At the HSE06 + SOC level, Ga2SbP in P-4m2, #115 shows a Seebeck coefficient S (undoped, DOS scattering, 600 K) of -346 uV/K and a Seebeck coefficient S (undoped, DOS scattering, 900 K) of -234 uV/K.

At the r²SCAN + SOC level, HfTiSe4 in P2/m, #10 (remark: The undoped crystal's own electrons and holes change the coefficient by 10 μV/K or more up to 10¹⁹ per cm³ at 300 K, up to 10²⁰ at 600 K and up to 10²⁰ at 900 K, and the second set's often at heavier doping and lower temperature too. Those values hang on the overlap, and on giving electrons and holes the same relaxation time. r2SCAN can close a real gap. HSE06 gives these bands a gap of 0.27 eV) shows a Seebeck coefficient S (undoped, DOS scattering, 300 K) of 67 uV/K, a Seebeck coefficient S (undoped, DOS scattering, 600 K) of 61 uV/K and a Seebeck coefficient S (undoped, DOS scattering, 900 K) of 62 uV/K.

According to r²SCAN + SOC, Ba3Te2Se in Immm, #71 has a Seebeck coefficient S (undoped, DOS scattering, 900 K) of -481 uV/K.

According to r²SCAN + SOC, AgCuGeSe3 in Cc (remark: The undoped crystal's own electrons and holes change the coefficient by 10 μV/K or more up to 10¹⁹ per cm³ at 300 K, up to 10²⁰ at 600 K and up to 10²⁰ at 900 K, and the second set's often at heavier doping and lower temperature too. Those values, of which some even have their sign reversed, hang on the gap, and on giving electrons and holes the same relaxation time. r2SCAN usually makes a gap too narrow. HSE06 gives these bands a gap of 0.41 eV) has a Seebeck coefficient S (undoped, DOS scattering, 300 K) of -132 uV/K, a Seebeck coefficient S (undoped, DOS scattering, 600 K) of -73 uV/K and a Seebeck coefficient S (undoped, DOS scattering, 900 K) of -49 uV/K.

According to HSE06 + SOC, beta-AuSe in C2/m has a Seebeck coefficient S (undoped, DOS scattering, 300 K) of -123 uV/K, a Seebeck coefficient S (undoped, DOS scattering, 600 K) of -134 uV/K and a Seebeck coefficient S (undoped, DOS scattering, 900 K) of -126 uV/K.

According to HSE06 + SOC, Ba5P4 in Cmce, #64 has a Seebeck coefficient S (undoped, DOS scattering, 900 K) of 764 uV/K.

At the HSE06 + SOC level, Sc2Se3 (scandium(III) selenide) in Fddd, #70 shows a Seebeck coefficient S (undoped, DOS scattering, 600 K) of 342 uV/K and a Seebeck coefficient S (undoped, DOS scattering, 900 K) of 210 uV/K.

At the HSE06 + SOC level, BaCaMgSbP in Cmc21, #36 shows a Seebeck coefficient S (undoped, DOS scattering, 600 K) of -760 uV/K and a Seebeck coefficient S (undoped, DOS scattering, 900 K) of -530 uV/K.

According to r²SCAN + SOC, Cu2ZrTeS2 in C2/m (remark: The undoped crystal's own electrons and holes change the coefficient by 10 μV/K or more up to 10¹⁹ per cm³ at 600 K and up to 10¹⁹ at 900 K, and the second set's often at heavier doping and lower temperature too. Those values hang on the gap, and on giving electrons and holes the same relaxation time. r2SCAN usually makes a gap too narrow. HSE06 gives these bands a gap of 0.65 eV) has a Seebeck coefficient S (undoped, DOS scattering, 300 K) of 344 uV/K, a Seebeck coefficient S (undoped, DOS scattering, 600 K) of 235 uV/K and a Seebeck coefficient S (undoped, DOS scattering, 900 K) of 191 uV/K.

According to HSE06 + SOC, YCuMgTe3 in P21/m, #11 has a Seebeck coefficient S (undoped, DOS scattering, 600 K) of -104 uV/K and a Seebeck coefficient S (undoped, DOS scattering, 900 K) of -106 uV/K.

At the r²SCAN + SOC level, pilsenite (Bi4Te3) in R-3m, #166 (remark: The undoped crystal's own electrons and holes change the coefficient by 10 μV/K or more up to 10¹⁹ per cm³ at 300 K, up to 10²⁰ at 600 K and up to 10²⁰ at 900 K, and the second set's often at heavier doping and lower temperature too. Those values, of which some even have their sign reversed, hang on the overlap, and on giving electrons and holes the same relaxation time. r2SCAN can close a real gap) shows a Seebeck coefficient S (undoped, DOS scattering, 300 K) of -59 uV/K, a Seebeck coefficient S (undoped, DOS scattering, 600 K) of -39 uV/K and a Seebeck coefficient S (undoped, DOS scattering, 900 K) of -27 uV/K.

At the HSE06 + SOC level, YSbS3 in P21/m shows a Seebeck coefficient S (undoped, DOS scattering, 900 K) of 233 uV/K.

At the r²SCAN + SOC level, Sr3LaP3 in P213, #198 shows a Seebeck coefficient S (undoped, DOS scattering, 900 K) of 747 uV/K.

According to HSE06 + SOC, Sc4OsCl4 in C2/c, #15 has a Seebeck coefficient S (undoped, DOS scattering, 600 K) of 850 uV/K and a Seebeck coefficient S (undoped, DOS scattering, 900 K) of 651 uV/K.

At the HSE06 + SOC level, Al2GeO in I-42d shows a Seebeck coefficient S (undoped, DOS scattering, 300 K) of -30 uV/K, a Seebeck coefficient S (undoped, DOS scattering, 600 K) of -44 uV/K and a Seebeck coefficient S (undoped, DOS scattering, 900 K) of -41 uV/K.

According to r²SCAN + SOC, SrAgScSe3 in P21/m (remark: The undoped crystal's own electrons and holes change the coefficient by 10 μV/K or more up to 10¹⁸ per cm³ at 900 K, and the second set's often at heavier doping and lower temperature too. Those values hang on the gap, and on giving electrons and holes the same relaxation time. r2SCAN usually makes a gap too narrow. HSE06 gives these bands a gap of 1.40 eV) has a Seebeck coefficient S (undoped, DOS scattering, 600 K) of -238 uV/K and a Seebeck coefficient S (undoped, DOS scattering, 900 K) of -218 uV/K.

According to HSE06 + SOC, ZnSnSbAs in R3m, #160 has a Seebeck coefficient S (undoped, DOS scattering, 300 K) of 282 uV/K, a Seebeck coefficient S (undoped, DOS scattering, 600 K) of 67 uV/K and a Seebeck coefficient S (undoped, DOS scattering, 900 K) of -11 uV/K.

At the r²SCAN + SOC level, In3AsSe3 in Cm (remark: The undoped crystal's own electrons and holes change the coefficient by 10 μV/K or more up to 10¹⁸ per cm³ at 600 K and up to 10¹⁹ at 900 K, and the second set's often at heavier doping and lower temperature too. Those values, of which some even have their sign reversed, hang on the gap, and on giving electrons and holes the same relaxation time. r2SCAN usually makes a gap too narrow. HSE06 gives these bands a gap of 0.91 eV) shows a Seebeck coefficient S (undoped, DOS scattering, 300 K) of -733 uV/K, a Seebeck coefficient S (undoped, DOS scattering, 600 K) of -346 uV/K and a Seebeck coefficient S (undoped, DOS scattering, 900 K) of -225 uV/K.

According to HSE06 + SOC, Cu2ZnSiTe2Se2 in C2, #5 has a Seebeck coefficient S (undoped, DOS scattering, 600 K) of -935 uV/K and a Seebeck coefficient S (undoped, DOS scattering, 900 K) of -621 uV/K.

At the r²SCAN + SOC level, MgHfN2 in I41/amd, #141 shows a Seebeck coefficient S (undoped, DOS scattering, 600 K) of -835 uV/K and a Seebeck coefficient S (undoped, DOS scattering, 900 K) of -609 uV/K.

At the HSE06 + SOC level, γ-GaSe in R3m shows a Seebeck coefficient S (undoped, DOS scattering, 900 K) of 190 uV/K.

According to r²SCAN + SOC, InTeS in P21/c, #14 (remark: The undoped crystal's own electrons and holes change the coefficient by 10 μV/K or more up to 10¹⁹ per cm³ at 300 K, up to 10²⁰ at 600 K and up to 10²⁰ at 900 K, and the second set's often at heavier doping and lower temperature too. Those values hang on the gap, and on giving electrons and holes the same relaxation time. r2SCAN usually makes a gap too narrow. HSE06 gives these bands a gap of 0.46 eV) has a Seebeck coefficient S (undoped, DOS scattering, 300 K) of -232 uV/K, a Seebeck coefficient S (undoped, DOS scattering, 600 K) of -142 uV/K and a Seebeck coefficient S (undoped, DOS scattering, 900 K) of -111 uV/K.

At the r²SCAN + SOC level, Mo2Se3S in P-6m2 (remark: The undoped crystal's own electrons and holes change the coefficient by 10 μV/K or more up to 10¹⁹ per cm³ at 600 K and up to 10¹⁹ at 900 K, and the second set's often at heavier doping and lower temperature too. Those values, of which some even have their sign reversed, hang on the gap, and on giving electrons and holes the same relaxation time. r2SCAN usually makes a gap too narrow) shows a Seebeck coefficient S (undoped, DOS scattering, 300 K) of -195 uV/K, a Seebeck coefficient S (undoped, DOS scattering, 600 K) of -187 uV/K and a Seebeck coefficient S (undoped, DOS scattering, 900 K) of -173 uV/K.

At the r²SCAN + SOC level, AgCu2SbSe4 in I-42m, #121 (remark: The undoped crystal's own electrons and holes change the coefficient by 10 μV/K or more up to 10²⁰ per cm³ at 300 K, up to 10²⁰ at 600 K and up to 10²¹ at 900 K, and the second set's often at heavier doping and lower temperature too. Those values, of which some even have their sign reversed, hang on the overlap, and on giving electrons and holes the same relaxation time. r2SCAN can close a real gap) shows a Seebeck coefficient S (undoped, DOS scattering, 300 K) of -52 uV/K, a Seebeck coefficient S (undoped, DOS scattering, 600 K) of -39 uV/K and a Seebeck coefficient S (undoped, DOS scattering, 900 K) of -22 uV/K.